Calculated properties

Formula, Space group, Case, Method, Remark, Result
tetragonal Mn₃Ta₄, #139, -, PET-OMat-S (machine-learned potential), -, lowest optical phonon at the zone centre (negative if imaginary) 66.61 cm⁻¹
Pb3Cd2Te5, R-3m, -, r2SCAN, -, lattice constant a 4.486 Å; lattice constant c 55.14 Å; density 7.697 g/cm³; mean distance to the nearest neighbour 3.157 Å
Ti4In2BN, P-3m1, -, r2SCAN, -, mean interband ε2 from 800 to 2500 nm 31
Bi5O7(NO3), P21/c, interstitial O, HSE06, further charges may be stable, transition level above valence band (0/-2) 1.62 eV; transition level below conduction band (0/-2) 2.29 eV